Simulation summary

AlBi3O6 (space group R3) by DFT-PBE => cell volume V (hexagonal axes, 30 atoms) 439.5 Å³
B-tantalum pentoxide by DFT (r2SCAN) => cell volume V 336.9 Å³, number of formula units Z 4
Mn2CoSi3 (space group P63/mcm) by DFT (r2SCAN) => cell volume V (12 atoms) 143.8 Å³
Ag2HgGeSeS3 (space group Cm) by hybrid DFT (HSE06) => cell volume V 386.1 Å³, number of atoms in the cell 16, volume per atom 24.13 Å³